titanium(IV) oxide(B) by r2SCAN => calculated smallest direct band-gap energy E_g,dir 3.39 eV [measured: TiO2 (anatase, I41/amd): smallest direct gap = 3.5 eV]
orthorhombic CsBeCrS₃ (Cmcm, #63) by HSE06 => calculated smallest direct band-gap energy E_g,dir 2.44 eV
LaHIBr (R3m) by r²SCAN+rVV10 => calculated smallest direct band-gap energy E_g,dir 3.69 eV, calculated band gap with SOC 3.43 eV
triclinic NiNb₂O₆ (nickel(II) niobate) (P1̄, #2) by HSE06 => calculated smallest direct band-gap energy E_g,dir 4.20 eV [measured: NiNb2O6 (columbite-type orthorhombic, Pbcn): band gap = 2.2 eV]